As2 O2 Sr2 Te3 [#12] | r2SCAN+D4 | harmonic mean of the directional hole effective masses: 0.230 m0
Li1 N1 Se1 Sr2 [#123] | r²SCAN | harmonic mean of the directional hole effective masses: 0.791 m0